Q: What does r2SCAN+rVV10 give for tetragonal Fe2LaO5Sr in P4/mmm?
A: The formation energy per atom is -2.5 eV per atom.

Task: estimate the r2SCAN+rVV10 result for monoclinic Cl5CsPa in C2/c.
Answer: formation energy per atom -2.3 eV per atom

Task: estimate the r²SCAN result for tetragonal HfNb4Ta3 in I4/mmm.
Answer: formation energy per atom 0.0 eV per atom

Q: What does PET-OMAD-S (machine-learned potential) give for Rb2K2BeAsP in R3m?
A: The formation energy per atom is -0.4 eV per atom.

Q: What does r²SCAN give for triclinic BiGaO3 in P1?
A: The formation energy per atom is -1.7 eV per atom.

Task: estimate the r²SCAN result for Ba2RhPdZn6 in Fm-3m.
Answer: formation energy per atom -0.4 eV per atom

Task: estimate the r²SCAN result for cubic AcTl3 in Pm-3m.
Answer: formation energy per atom -0.4 eV per atom

Q: What does r2SCAN+rVV10 give for rhombohedral I12Sn7Te in R-3?
A: The formation energy per atom is -0.5 eV per atom.